ordered Ge$_{0.8}$Sn$_{0.2}$S$_{0.2}$Se$_{0.8}$ (space group R3m) (+2.25% strain along the [1$\bar{1}$00] axis, no transverse cell relaxation) was studied in r2SCAN, where its softest optical mode frequency at q = 0 (negative if unstable) equals 31.26 1/cm.
Within r2SCAN+rVV10 with HSE06 band edges, a Pr atom occupying a Mg lattice site (PrMg) in MgN$_2$H$_6$Cl$_2$ (space group C2/m) (Δμ from equilibrium with the host's decomposition products) (remark: The perfect crystal gains by a distortion that a defect or a carrier set off in another calculation, so it is probably unstable at 0 K, and these numbers are for the undistorted form) is found to have a defect formation energy at mid-gap of 0.93 eV.
cubic InAs(110) on top of tetragonal InGaAs$_2$(100) [zincblende (110)] was studied in r2SCAN+rVV10 with HSE06 band edges (remark: not checked against measurements), where its band offset VBM(InAs) − VBM(InGaAs$_2$) equals -0.06 eV and its band offset CBM(InAs) − CBM(InGaAs$_2$) equals -0.33 eV.
Within r2SCAN, Ta5VMo6 (space group Immm) is found to have a modulus of rigidity (G) of 76.4 GPa, a Young's modulus of 207 GPa, a Poisson's ratio of 0.36, a density of 13 g/cm^3, a K of 239 GPa and an elastic anisotropy (universal index) of 0.53.
Within r2SCAN, a TaOsSr$_2$O$_6$(001) slab (space group C2/m) is found to have a work function φ of 3.4 eV.
Within r2SCAN+U, VGdO$_3$ (space group P$\bar{1}$) is found to have an average spin moment m$_s$ per Gd site including the moments it induces of 7 Bohr magnetons and an average spin moment m$_s$ per V site including the moments it induces of 2 Bohr magnetons.
Within r2SCAN, Rh$_2$Ni$_2$Gd$_3$Si$_4$ (space group Immm) is found to have a mean atoms-in-molecules (AIM) charge on Gd of 1.61 e, a mean atoms-in-molecules (AIM) charge on Ni of -0.92 e, a mean atoms-in-molecules (AIM) charge on Rh of -1.03 e and a mean atoms-in-molecules (AIM) charge on Si of -0.23 e.
HoCs$_3$F$_6$ (space group C2/m) was studied in HSE06 (remark: 4f levels left out), where its computed E$_g$ equals 8.1 eV.
Within r2SCAN+U, double perovskite OsFeCa$_2$O$_6$ is found to have an elastic modulus c$_{44}$ of 100 GPa, an elastic modulus c$_{55}$ of 82.5 GPa, an elastic modulus c$_{66}$ of 83.7 GPa, an elastic modulus c$_{15}$ of 5.8 GPa, an elastic modulus c$_{25}$ of 3.4 GPa and an elastic modulus c$_{35}$ of -5.6 GPa.
A Mg atom occupying an In lattice site (MgIn) in ordered CuIn$_{0.5}$Al$_{0.5}$Te$_2$ (space group I$\bar{4}$2m) was studied in r2SCAN+rVV10 with HSE06 band edges, where its ε(0/-) − E$_v$ equals 0.05 eV and its E$_c$ − ε(0/-) equals 1.15 eV.
ordered Cs$_{0.5}$Rb$_{1.5}$CuAs (space group Pm) was studied in r2SCAN+rVV10, where its hole eff. mass (7° from a) equals 1.7 m0, its b-axis hole mass m$_h$,b equals 2.4 m0 and its hole effective mass at 7 degrees from the direction perpendicular to the ab plane equals 3.8 m0.
Within r2SCAN, LiNa$_2$K$_3$TeO$_6$ (space group Cc) (remark: without LO-TO splitting) is found to have an ω$_{max}$(Γ) of 660 1/cm.